Calculated properties

CeRh2Sn2 (P4/nmm) | r²SCAN | Rh–Sn nearest-neighbor distance 2.57 angstrom | Ce–Rh nearest-neighbor distance 3.42 angstrom
Ba1 Lu2 Te4 (Pnma, no. 62), (101) surface | r²SCAN | surface formation energy 0.60 J/m^2
cubic RbBr(100) covered by tetragonal CdZnTe2(100) [zincblende (110)] | r2SCAN+rVV10 | work of separation W_sep 0.18 J/m^2 | shortest interatomic distance across the interface 2.77 angstrom | interface dipole barrier 0.87 eV
Co1 Ir3 (Imm2, no. 44) | r²SCAN | Co 3d PDOS at EF (states/eV/Co atom) 0.98 | Ir 5d PDOS at EF (states/eV/Ir atom) 0.56
Ir2 K3 Mg1 O9 (P63/mmc, no. 194) | r²SCAN | Vzz(Mg) 0.59 ×10²¹ V/m² | Mg quadrupolar asymmetry parameter ηQ 0.26 | Mg NQCC (absolute value) 2.83 MHz | frequency of the uppermost Mg NQR line 0.837 MHz
ferroelectric orthorhombic hafnia, (Al_{Hf}–Si_{Hf}) defect complex | r²SCAN | metastable (-1/-2) level relative to the valence band maximum 4.52 eV | metastable (-2/-3) level relative to the valence band maximum 4.26 eV
Ca3AsN (Pnma), O on N's site, in the growth that favours it most | r2SCAN with HSE06 band edges (remark: further charges may be stable) | formation energy (charge +1, Fermi level at VBM) -1.18 eV | formation energy (charge 0, Fermi level at VBM) 0.51 eV
Cs1 I1 O6 Pb1 (P312, no. 149), at a pressure of 5 GPa | r²SCAN | calculated minimum direct band gap 2.406 eV
Al2 Mn1 (Fddd, no. 70) | PBEsol+DMFT | max. long-lived d moment (PM state) 1.405 μB | instantaneous d-shell moment (maximum over sites) 2.378 μB
Bi1 Cr1 S2 (R-3m, no. 166) | r²SCAN | mean atoms-in-molecules (AIM) basin volume for Bi 31.0 Å³ | mean atoms-in-molecules (AIM) basin volume for Cr 9.5 Å³ | mean atoms-in-molecules (AIM) basin volume for S 23.6 Å³
H6 Na1 O14 S2 V3 (R-3m, no. 166) | r2SCAN+U | C11 148 GPa | C12 44.2 GPa | C13 36.8 GPa | C33 65.9 GPa | C44 36.8 GPa | C14 -3.2 GPa
chalcopyrite MgSiAs2 (I-42d) | r²SCAN | average high-frequency dielectric constant ε∞ 8.71
Ga1 Ge1 Pt1 Sc1 (C2/m, no. 12) | r²SCAN | calculated Eg^SOC 0.00 eV
Al5 Cu1 Se8 (C2, no. 5), T = 600 K | r²SCAN | lattice heat conductivity 2.9 W m⁻¹ K⁻¹ | κL (isotopically pure) 2.9 W m⁻¹ K⁻¹ | lattice thermal conductivity including grain-boundary scattering (100 nm grains) 1.8 W m⁻¹ K⁻¹ | thermal diffusivity of the lattice 1.7 mm²/s | isochoric volumetric heat capacity 1.69 MJ/(m³ K) | anharmonic phonon linewidth as a percentage of phonon frequency (weighted by heat capacity) 2.5
zinc-blende CdS (F-43m), In on Cd's site | r2SCAN with HSE06 band edges (remark: further charges may be stable) | (+1/0) level relative to the valence band maximum 2.08 eV | (+1/0) level's depth below the conduction band minimum 0.03 eV; vs expt.: CdS (P63mc): defect level below the conduction band 34 meV (for In, donor, cation site), defect level below the conduction band 33.8 meV, or 0.0338 eV (for In, donor)
wurtzite gallium(III) nitride, (O_{N}–S_{N}) defect complex | HSE | metastable (+1/0) level relative to the valence band maximum 2.92 eV | metastable (+1/0) level's depth below the conduction band minimum 0.28 eV
Al3 Co1 Cu2 Hf2 Zr1 (Amm2, no. 38) | r²SCAN | Fermi-level DOS including spin-orbit effects 0.64 per eV per atom | SOC-corrected cohesive energy 5.03 eV per atom
Pm-3n Nb3Pt(100) on P4/nmm CaHI(001) | r2SCAN+rVV10 | shortest interatomic distance across the interface 2.98 angstrom | interface dipole barrier 1.10 eV
H9 Rb2 Re1 (P-62m, no. 189) | r²SCAN | conduction-band density-of-states effective mass 1.6 m_0 | Nc at 300 K 4.9e+19 cm^-3 | energy separation to the next conduction band 0.03 eV | hole effective mass 11 m_0 | DOS effective mass m*_DOS (holes) 13 m_0 | valence-band effective DOS at 300 K 1.2e+21 cm^-3
Ag1 Bi1 F4 (P4/mmm, no. 123) | r²SCAN | modulus of elasticity in shear 26.4 GPa | modulus of elasticity in tension 71.3 GPa | Poisson coefficient 0.35 | mass per unit volume 7.16 g/cm^3 | hydrostatic bulk modulus 79.4 GPa | elastic anisotropy (universal index) 0.65
cubic MgO(100)/rhombohedral BaSnF6(11-20) interface | r2SCAN+rVV10 with HSE06 band edges | valence band lineup (film measured from the substrate) 4.97 eV | conduction band lineup (film measured from the substrate) 3.91 eV
NbFe2Ni (P4/mmm) | r²SCAN | Nb 4d PDOS per atom integrated over occupied states 4.4 | band center ε_4d − EF of occupied Nb states -3.18 eV | Fe 3d PDOS per atom integrated over occupied states 6.8 | band center ε_3d − EF of occupied Fe states -2.43 eV | Ni 3d PDOS per atom integrated over occupied states 8.8 | band center ε_3d − EF of occupied Ni states -2.33 eV
Fe8 Hf2 Ta1 Zr1 (P3m1, no. 156) | r²SCAN | ρλ along the worst axis 18.7 ×10⁻¹⁶ Ω m² | transport spin polarization 13 %
Ge1 S3 Sn1 (P21/c, no. 14), point defect F_{S}, Wyckoff position 4e (0.05, 0.68, 0.92), at the chemical potential limit most favorable to the defect | r2SCAN+rVV10 with HSE06 band edges | formation energy (charge +1, Fermi level at VBM) -0.19 eV | formation energy (charge -1, Fermi level at VBM) 1.62 eV
matlockite-type BaFI, (100) surface, 6.9 Å slab | BLYP | calculated VBM–CBM gap 3.12 eV
Ba2 Ca1 Pb1 S4 (P2/m, no. 10) | optPBE-vdW | softest optical mode frequency at q = 0 (negative if unstable) 45.44 cm-1
monoclinic arsenic tritelluride, point defect Cr_{As}, 4i site at (0.29, 0, 0.86) | r2SCAN+rVV10 with HSE06 band edges (remark: further charges may be stable) | number of unpaired electrons in the 0 charge state 3
titanite-type CaGe2O5 (C2/c), -3% uniaxial strain along [010], other dimensions held | r²SCAN (remark: without LO-TO splitting) | highest phonon wavenumber at q = 0 (without LO–TO splitting) 906 cm-1
TaSi5C6 (P3m1) | r²SCAN | density of states within about 0.4 eV of the Fermi energy 0.155 states/eV per atom
Cu1 Sc1 Zr2 (I4/mmm, no. 139) | r²SCAN | DOS at EF 0.99 per eV per atom
Ca1 N1 O3 Si1 Y1 (Pnma, no. 62) | HSE | calculated smallest direct gap 3.74 eV
Cu1 Ga2 Ir4 Sc1 (P4/mmm, no. 123) | r²SCAN | ρλ along the worst axis 15.8 ×10⁻¹⁶ Ω m²